Calculated properties

Formula & Method & Remark & Result \\
\hline
RuAl2(101) [Fddd] on a SrCaSi(001) [Pnma] substrate & r2SCAN+rVV10 & - & work of separation 1.70 J/m2; minimum interfacial distance 2.64 Å; interfacial dipole shift 2.71 eV \\
Ba2SnO4(001) [I4/mmm] on a CaHCl(001) [P4/nmm] substrate & r2SCAN+rVV10 & - & work of separation 0.25 J/m2; minimum interfacial distance 3.28 Å; interfacial dipole shift 0.04 eV \\
GdNbO4(010) [C2/c] on a La2SiO5(100) [P21/c] substrate & r2SCAN+rVV10 & - & work of separation 1.11 J/m2; minimum interfacial distance 2.37 Å; interfacial dipole shift 1.53 eV \\
NbSb2(20-1) [C2/m] on a LaNi2(100) [Fd-3m] substrate & r2SCAN+rVV10 & - & work of separation 2.29 J/m2; minimum interfacial distance 2.43 Å; work function of the film minus that of the substrate 1.38 eV \\
P4/mmm TiAl(110) on P-6m2 WC(10-10) & r2SCAN+rVV10 & - & work of separation 4.81 J/m2; minimum interfacial distance 2.17 Å; work function of the film minus that of the substrate -1.36 eV \\
Bi2TeO5(100) [Aem2] on a Ba2NF(10-14) [R-3m] substrate & r2SCAN+rVV10 & - & work of separation 1.22 J/m2; minimum interfacial distance 1.94 Å; interfacial dipole shift 1.98 eV \\
Nb(110) on a NaF(110) substrate & r2SCAN+rVV10 & this method failed a lab check: a work of adhesion's change between two substrates & work of separation 0.92 J/m2; min(W_sep, 2γ_metal) 0.92 J/m2; equilibrium contact angle 129 deg \\
F-43m CdTe(110) on R-3c Al2O3(01-12) & r2SCAN+rVV10 & - & work of separation 0.536 J/m2; minimum interfacial distance 2.38 Å; interfacial dipole shift 0.322 eV \\